| Crystal | Space group | System | Theory | Result |
|---|---|---|---|---|
| TaHf2Mo3Al2 | C2 | - | r²SCAN | calculated Eg 0.00 eV |
| Mg2Ag3Au2 | C2/m | - | r²SCAN | electron occupation of the 4d subshell per silver atom 9.9; occupied Ag 4d band center relative to the Fermi level -5.06 eV; electron occupation of the 5d subshell per gold atom 9.8; occupied Au 5d band center relative to the Fermi level -4.78 eV |
| Ge6Se5Te | #12 | under an applied pressure of 8 GPa | r²SCAN | atomic volume 20.6 A^3/atom |
| BiU3O4 | #123 | - | r2SCAN+U | imaginary part of the interband dielectric function at 0.5 eV 20; imaginary part of the interband dielectric function at 0.75 eV 15; imaginary part of the interband dielectric function at 1 eV 7.9; imaginary part of the interband dielectric function at 1.25 eV 9.0; imaginary part of the interband dielectric function at 1.5 eV 5.2; imaginary part of the interband dielectric function at 2 eV 4.8 |
| HfGeS3 | R3c | - | r2SCAN+rVV10 | magnetization M 0.00 μB per atom |
| MgAu5Ge | #123 | - | r²SCAN | CIE 1976 lightness 87; colour parameter a* -1; CIE 1976 b* coordinate 15; CIELAB chroma C* 15 |
| BaAg2Ga2 | #139 | - | r2SCAN-L | formation energy -0.32 eV per atom |
| NbRu3Si2 | P4/mmm | - | r²SCAN | formation energy -0.56 eV per atom |